r2SCAN run on tetragonal MgNiBN (P4/nmm, tetragonal) finished: unscreened Drude plasma energy = 2.33 eV, smallest eigenvalue of the unscreened plasma frequency tensor = 0.64 eV, lowest plasmon energy = 14.45 eV, solar absorptance at zero transmittance = 57 %, hyperbolic bandwidth = 0.37 eV
r2SCAN run on tetragonal Ba2LaAu (P4mm, tetragonal) finished: unscreened Drude plasma energy = 2.21 eV, smallest eigenvalue of the unscreened plasma frequency tensor = 1.43 eV, lowest plasmon energy = 8.32 eV, quasi-static Q_LSPR (−ε_1/ε_2) at 633 nm = 0.40, solar absorptance at zero transmittance = 44 %, luminous transmittance of a 10 nm thick film = 41 %
r2SCAN run on tetragonal Na3Tl5 (I4/mmm, tetragonal) finished: unscreened Drude plasma energy = 6.34 eV, smallest eigenvalue of the unscreened plasma frequency tensor = 4.95 eV, lowest plasmon energy = 9.56 eV, quasi-static Q_LSPR (−ε_1/ε_2) at 633 nm = 3.0, solar absorptance at zero transmittance = 14 %, luminous transmittance of a 10 nm thick film = 41 %
r2SCAN run on NbVW (P4/nmm) finished: unscreened Drude plasma energy = 6.36 eV, smallest eigenvalue of the unscreened plasma frequency tensor = 4.50 eV, lowest plasmon energy = 14.60 eV, quasi-static Q_LSPR (−ε_1/ε_2) at 633 nm = 0.09, solar absorptance at zero transmittance = 33 %, luminous transmittance of a 10 nm thick film = 17 %
r2SCAN run on hexagonal Ba5Ga2Al3Pb (P-6m2, hexagonal) finished: unscreened Drude plasma energy = 2.16 eV, smallest eigenvalue of the unscreened plasma frequency tensor = 1.71 eV, lowest plasmon energy = 9.77 eV, solar absorptance at zero transmittance = 49 %, luminous transmittance of a 10 nm thick film = 26 %, hyperbolic bandwidth = 0.00 eV
r2SCAN run on hexagonal LiIr (P-6m2, hexagonal) finished: unscreened Drude plasma energy = 7.20 eV, smallest eigenvalue of the unscreened plasma frequency tensor = 0.50 eV, lowest plasmon energy = 7.85 eV, solar absorptance at zero transmittance = 41 %, luminous transmittance of a 10 nm thick film = 26 %, hyperbolic bandwidth = 1.34 eV
r2SCAN run on orthorhombic PtRhTe2 (Amm2, orthorhombic) finished: unscreened Drude plasma energy = 4.23 eV, smallest eigenvalue of the unscreened plasma frequency tensor = 3.35 eV, lowest plasmon energy = 18.41 eV, solar absorptance at zero transmittance = 43 %, luminous transmittance of a 10 nm thick film = 27 %, hyperbolic bandwidth = 0.00 eV
r2SCAN run on Ti8CuC4 (C2/m) finished: unscreened Drude plasma energy = 2.28 eV, smallest eigenvalue of the unscreened plasma frequency tensor = 1.83 eV, lowest plasmon energy = 15.47 eV, solar absorptance at zero transmittance = 48 %, luminous transmittance of a 10 nm thick film = 36 %, hyperbolic bandwidth = 0.00 eV
r2SCAN run on tetragonal ScGaGe2 (I4/mmm, tetragonal) finished: unscreened Drude plasma energy = 6.27 eV, smallest eigenvalue of the unscreened plasma frequency tensor = 5.30 eV, lowest plasmon energy = 15.53 eV, quasi-static Q_LSPR (−ε_1/ε_2) at 633 nm = 0.29, solar absorptance at zero transmittance = 28 %, luminous transmittance of a 10 nm thick film = 9 %
r2SCAN run on orthorhombic Ta5Si (Cmmm, orthorhombic) finished: unscreened Drude plasma energy = 3.76 eV, smallest eigenvalue of the unscreened plasma frequency tensor = 3.22 eV, lowest plasmon energy = 21.74 eV, quasi-static Q_LSPR (−ε_1/ε_2) at 633 nm = 0.05, solar absorptance at zero transmittance = 40 %, luminous transmittance of a 10 nm thick film = 19 %
r2SCAN run on orthorhombic Fe2MnAl (Immm, orthorhombic) finished: unscreened Drude plasma energy = 2.32 eV, smallest eigenvalue of the unscreened plasma frequency tensor = 1.43 eV, lowest plasmon energy = 17.73 eV, quasi-static Q_LSPR (−ε_1/ε_2) at 633 nm = 0.04, solar absorptance at zero transmittance = 41 %, luminous transmittance of a 10 nm thick film = 19 %
r2SCAN run on cubic HfFe (Pm-3m, cubic) finished: unscreened Drude plasma energy = 3.59 eV, lowest plasmon energy = 18.93 eV, solar absorptance at zero transmittance = 47 %, luminous transmittance of a 10 nm thick film = 24 %, mean imaginary part of the interband dielectric function from 800 to 2500 nm = 29
r2SCAN run on YScZn4 (Immm) finished: unscreened Drude plasma energy = 5.01 eV, smallest eigenvalue of the unscreened plasma frequency tensor = 4.47 eV, lowest plasmon energy = 13.54 eV, quasi-static Q_LSPR (−ε_1/ε_2) at 633 nm = 0.58, solar absorptance at zero transmittance = 40 %, luminous transmittance of a 10 nm thick film = 44 %
r2SCAN run on tetragonal LaRu2GeAs (I4mm, tetragonal) finished: unscreened Drude plasma energy = 3.91 eV, smallest eigenvalue of the unscreened plasma frequency tensor = 3.07 eV, lowest plasmon energy = 15.55 eV, solar absorptance at zero transmittance = 52 %, luminous transmittance of a 10 nm thick film = 27 %, hyperbolic bandwidth = 0.00 eV
r2SCAN+rVV10 run on cubic Pd3TiSe4 (P-43m, cubic) finished: unscreened Drude plasma energy = 2.70 eV, lowest plasmon energy = 2.11 eV, width of the transparency window above the plasmon = 0.00 eV, quasi-static Q_LSPR (−ε_1/ε_2) at 633 nm = 1.1, solar absorptance at zero transmittance = 53 %, luminous transmittance of a 10 nm thick film = 72 %
r2SCAN run on hexagonal VRuRh (P63/mmc, hexagonal) finished: unscreened Drude plasma energy = 4.19 eV, smallest eigenvalue of the unscreened plasma frequency tensor = 3.91 eV, lowest plasmon energy = 10.30 eV, solar absorptance at zero transmittance = 33 %, luminous transmittance of a 10 nm thick film = 6 %, hyperbolic bandwidth = 0.00 eV